Computed values

Compound; Space group; Case; Method; Band gap by G0W0 from HSE06 with spin-orbit coupling [eV]; Splitting of the conduction edge between the spins by G0W0 from HSE06 with spin-orbit coupling [eV]; Margin from the conduction edge up to the lowest empty d level by G0W0 from HSE06 with spin-orbit coupling [eV]
HgNiO2; R-3m; start: HSE06; spin-polarised G0W0 from HSE06 (with r²SCAN+U's spin-orbit coupling added); 2.17; 0.00; 3.04
O8 Rb1 V4; No. 12; start: HSE06; spin-polarised G0W0 from HSE06 (with r²SCAN+U's spin-orbit coupling added); 1.50; 0.64; 0.00